{"formula": "BiZn2VO6", "sg": "No. 2", "xc": "DFT (r2SCAN)", "average Bader charge of Bi [e]": 1.99, "average Bader charge of Zn [e]": 1.36, "average Bader charge of V [e]": 2.25, "average Bader charge of O [e]": -1.16}
{"formula": "FrSbF6", "sg": "No. 148", "xc": "DFT (r2SCAN)", "zz component of the F electric-field-gradient tensor in its principal axis system [×10²¹ V/m²]": 15.3, "quadrupole asymmetry parameter for fluorine": 0.06}
{"formula": "SnxMo1−xS2 (x = 0.857)", "sg": "No. 164", "case": "random mixed crystal", "xc": "r2SCAN+rVV10", "enthalpy of mixing [meV atom⁻¹]": 21.7, "interaction parameter Ω [eV per shared site]": 0.531, "net magnetic spin moment μ_spin [μ_B/atom]": 0.03, "density [g/cm3]": 4.39, "relative volume deviation from Vegard's law [%]": 1.7}
{"formula": "C18H18Cl2N2O2", "sg": "P-1", "xc": "r2SCAN+rVV10", "n(C 2p) per atom summed over filled states": 2.8, "C 2p-band center vs. VBM (occupied states) [eV]": -5.59, "n(H 1s) per atom summed over filled states": 0.6, "H 1s-band center vs. VBM (occupied states) [eV]": -7.06, "n(O 2p) per atom summed over filled states": 4.7, "O 2p-band center vs. VBM (occupied states) [eV]": -5.48}
{"formula": "BaCuBi", "sg": "No. 194", "xc": "hybrid DFT (HSE06)", "calculated direct band gap [eV]": 0.31, "calculated band gap in the presence of spin-orbit coupling [eV]": 0.00}
{"formula": "Zr3CN", "sg": "No. 148", "xc": "SevenNet-l3i5 (machine-learned potential)", "bulk modulus B [GPa]": 182}
{"formula": "Ibam Ba2ZnBi2(010) on I-42d CuGaSe2(101)", "xc": "r2SCAN+rVV10", "W_sep [J m⁻²]": 0.67, "shortest nearest-neighbour distance across the interface [angstrom]": 2.86, "interface dipole (ID) [eV]": -1.89}
{"formula": "InGa2PAs2", "sg": "No. 156", "xc": "HSE12s", "calculated largest eigenvalue gap in the neighborhood of the Fermi level [eV]": 0.717, "calculated energy gap between occupied and unoccupied states [eV]": 0.717}
{"formula": "Nb2GeSiSb2", "sg": "No. 115", "case": "(1 0 0) slab, terminated by NbGeSb over NbSiSb and, on the other side, terminated by NbSiSb over NbGeSb", "xc": "DFT (r2SCAN)", "mean specific surface energy [J m⁻²]": 1.60, "average isotropic surface stress (positive = tensile) [N/m]": 1.0}
{"formula": "amorphous Si0.8Ta0.2O1.28N0.55 on GaN", "xc": "r2SCAN with hybrid band edges", "remark": "a learned potential made the glass", "hole tunneling barrier [eV]": 0.862}
{"formula": "ScNiGa", "sg": "No. 12", "xc": "DFT (r2SCAN)", "ρλ product along the least favorable axis [×10⁻¹⁶ Ω m²]": 18.9}
{"formula": "Cr2S3", "sg": "No. 147", "xc": "DFT (r2SCAN)", "net spin moment [μ_B/atom]": 0.3}
{"formula": "monolayer SnS2 on In(101)", "xc": "r2SCAN+rVV10", "unrelaxed separation energy per unit area [J m⁻²]": 0.580, "interfacial spacing [angstrom]": 2.737, "work function Φ of the contact [eV]": 3.940, "vacuum level shift on adding the 2D layer [eV]": 1.149}
{"formula": "Ag2BaGeS4(110) [I-42m]/Te(10-10) [P3121]", "xc": "r2SCAN+rVV10 with HSE06 band edges", "valence band offset (Ag2BaGeS4 relative to Te) [eV]": 0.06, "conduction band offset (Ag2BaGeS4 relative to Te) [eV]": 1.27}
{"formula": "AuRuF6", "sg": "No. 148", "case": "(11-20) slab, terminated by F over F, F and AuRu", "xc": "DFT (r2SCAN)", "local magnetic moment of the topmost Ru atoms [μB]": 1.55}
{"formula": "monolayer SnS2 on Fe(110)", "xc": "r2SCAN+rVV10 with HSE06 band edges", "remark": "the sheet didn't stay whole; this method failed a lab check: a barrier's change between two contacts, against spectra", "ΦBn [eV]": 0.450, "ΦBp [eV]": 2.01}
{"formula": "FeMoB glass (atomic ratio Fe:Mo:B = 59:13:28)", "xc": "DFT (r2SCAN)", "remark": "a learned potential made the glass", "density [g/cm3]": 7.623, "average coordination number": 11.8, "mean bond length [angstrom]": 2.462, "formation energy E_f [eV/atom]": 0.034}
{"formula": "Sc5Sn2Bi", "sg": "No. 140", "xc": "DFT (r2SCAN)", "atomic volume [Å^3/atom]": 24}
{"formula": "SnV4Se8", "sg": "No. 216", "xc": "DFT (r2SCAN)", "saturation magnetisation μ_0M_s [T]": 0.31}
{"formula": "(NbxBi1−x)2O5 (x = 0.9375)", "sg": "No. 15", "case": "random mixed crystal", "xc": "DFT (r2SCAN)", "enthalpy of mixing [meV atom⁻¹]": 2.1, "interaction parameter Ω [eV per shared site]": 0.124, "density [g/cm3]": 5.47, "relative volume deviation from Vegard's law [%]": -0.1}
{"formula": "MnCuSb2", "sg": "No. 38", "xc": "DFT (r2SCAN)", "wavelength of the reflectance dip [nm]": 480, "reflectance at the local minimum of the reflection spectrum [%]": 55}
{"formula": "PdC", "sg": "P1", "xc": "r2SCAN+rVV10", "formation energy [eV/atom]": 0.1}
{"formula": "BaMgRhGa2", "sg": "No. 123", "xc": "DFT (r2SCAN)", "⟨V_Bader⟩(Ba) [Å³]": 29.2, "⟨V_Bader⟩(Mg) [Å³]": 9.6, "⟨V_Bader⟩(Rh) [Å³]": 31.6, "⟨V_Bader⟩(Ga) [Å³]": 23.6}
{"formula": "YPd3Pt2", "sg": "No. 166", "xc": "DFT (r2SCAN)", "unscreened Drude ħω_p [eV]": 4.14, "smallest principal Drude plasma energy ħω_p [eV]": 2.88, "lowest plasmon frequency [eV]": 9.59, "quasi-static Q_LSPR (−ε1/ε2) at 633 nm": 0.45, "solar energy absorption of an opaque layer [%]": 38, "daylight transmission at 10 nm thickness [%]": 34}
{"formula": "alpha-WCl6", "xc": "hybrid DFT (HSE06)", "calculated band gap [eV]": 3.0}
{"formula": "KCeCdCl6", "sg": "No. 163", "xc": "r2SCAN+U", "spin splitting between the valence band edges [eV]": 2.07, "E_CBM(opposite spin) − E_CBM [eV]": 0.69}
{"formula": "Sr2RhPt3Zn4", "sg": "No. 115", "xc": "DFT (r2SCAN)", "plasma frequency [eV]": 3.72, "rms band velocity at the Fermi level [×10⁵ m/s]": 5.71, "resistivity–mean free path product (ρλ) [×10⁻¹⁶ Ω m²]": 21.7, "ωp,min [eV]": 2.63, "max. plasma freq. [eV]": 4.16, "figure of merit ρλ along the optimal transport axis [×10⁻¹⁶ Ω m²]": 17.8}
{"formula": "K2LiZnF6", "sg": "Fm-3m", "xc": "DFT (r2SCAN)", "average Bader charge of K [e]": 0.90, "average Bader charge of Li [e]": 0.92, "average Bader charge of Zn [e]": 1.69, "average Bader charge of F [e]": -0.73}
{"formula": "NpV2PoO8", "sg": "No. 8", "xc": "r2SCAN+U", "remark": "One compound that might be among its lowest competing phases, V2Po4O9 (structure by analogy, space group Pnma, with 120 atoms in its primitive cell), went uncalculated, so the energy above the hull may be too low", "ΔE_hull [meV atom⁻¹]": 83}
{"formula": "Y3Mg2CrS8", "sg": "No. 166", "xc": "DFT (r2SCAN)", "n(Y 4d) per atom summed over filled states": 1.7, "n(Cr 3d) per atom summed over filled states": 4.6, "Cr 3d-band center vs. VBM (occupied states) [eV]": -1.71, "n(S 3p) per atom summed over filled states": 4.9, "S 3p-band center vs. VBM (occupied states) [eV]": -1.82}
{"formula": "Pd5GaP", "sg": "No. 123", "xc": "PBEsol+SOC", "N(E) within ~0.2 eV of EF [states/eV per atom]": 0.133}
{"formula": "Pt2SnTe3", "sg": "No. 164", "xc": "r2SCAN+rVV10", "CIELAB lightness L*": 81, "a* value": -2, "b*": 1, "C*": 2}